First-principles data

- BaMn3Fe3O11 in Cmcm: r2SCAN+U mean Bader atomic volume of barium 20.8 Å^3, mean Bader atomic volume of manganese 7.0 Å^3, mean Bader atomic volume of iron 8.1 Å^3, mean Bader atomic volume of oxygen 11.6 Å^3
- orthorhombic BaPdAs₂ in Cmcm: r2SCAN+SOC (remark: The undoped crystal's own electrons and holes change the coefficient by 10 μV/K or more up to 10²¹ per cm³ at 300 K, up to 10²¹ at 600 K and up to 10²¹ at 900 K, and the second set's often at heavier doping and lower temperature too. Those values, of which some even have their sign reversed, hang on the overlap, and on giving electrons and holes the same relaxation time. r2SCAN can close a real gap) Seebeck coefficient along c at zero doping and T = 600 K -13 μV K⁻¹, Seebeck coefficient along c at zero doping and T = 900 K -21 μV K⁻¹
- Y2Pd9Pt in P4/mmm: DFT (r2SCAN) position of the reflectivity dip 570 nm, R_min at the reflectivity dip 43 %
- rhombohedral Lu₆UO₁₂, temperature: 300 K: DFT (r2SCAN) third- to second-order force ratio F3/F2 in percent at classical thermal displacements 14, four-phonon percentage of the total scattering rate of heat-carrying phonons 14, percentage of κ_lat carried by phonon coherences 8
- tetragonal Ag₂ZrF₆ in P4₂/mnm: DFT (r2SCAN) silver 4d occupation number per atom 10, mean energy of the filled silver 4d states measured from the valence band edge -0.73 eV, zirconium 4d occupation number per atom 1.5, mean energy of the filled zirconium 4d states measured from the valence band edge -5.19 eV, fluorine 2p occupation number per atom 5.6, mean energy of the filled fluorine 2p states measured from the valence band edge -4.20 eV
- MnPt3O8, sheet: hybrid DFT (HSE06) VBM depth below vacuum 8.58 eV
- monoclinic AuGeSiP₃ in Cm: hybrid DFT (HSE06) volume per atom 19.8 Å³ per atom
- tetragonal TiW in P4/mmm: DFT (r2SCAN) D(E) averaged from about 0.4 eV below to about 0.4 eV above EF 1.470 states/eV per atom, energy difference ΔE with respect to the Fd3̄m ordered configuration 146.6 meV atom⁻¹
- monoclinic Y₅As₂O₁₀Cl in C2/m: DFT (r2SCAN) me* 1.50 m0
- tetragonal MgCd₂HgTe₄ in P4̄2m, external pressure of 4 GPa: HISS lowest zone-centre optic mode frequency (negative when imaginary) 19.83 cm-1
- orthorhombic Ba₄AgZn₃ in Pmm2: DFT (r2SCAN) Ba 5d contribution to N(EF) in states per eV per Ba atom 1.28, Ag 4d contribution to N(EF) in states per eV per Ag atom 0.038, Zn 3d contribution to N(EF) in states per eV per Zn atom 0.006
- tetragonal Mg₂AgSn in P4/mmm: DFT (r2SCAN) N(EF) with SOC 0.33 per eV per atom
- tetragonal MnAl₂Te₄ in I4̄2m: r2SCAN+rVV10 bulk modulus divided by modulus of rigidity 1.98, longitudinal acoustic velocity 3.51 km/s, transverse elastic wave velocity vt 1.93 km/s, Debye sound velocity vD 2.15 km/s, Debye temperature 203 K, amorphous limit of the lattice thermal conductivity 0.41 W/(m K)
- tetragonal MgZn₂BeO₄ in I4̄2m: GW (G₀W₀@r2SCAN) calculated band-gap energy 4.81 eV
- triclinic C₁₅H₁₀ClNO₄S in P1̄: r2SCAN+rVV10 mean Bader charge on carbon atoms 0.12 e, mean Bader charge on hydrogen atoms 0.19 e, mean Bader charge on oxygen atoms -1.28 e, mean Bader charge on nitrogen atoms -1.52 e, mean Bader charge on sulfur atoms 3.22 e, mean Bader charge on chlorine atoms -0.24 e
- rhombohedral ordered Cd₀.₆Zn₀.₄Te in R3m, uniaxial strain ε = -1.5% along [112̄0]: PET-OMat-S (machine-learned potential) volume per atom 33.4 Å³ per atom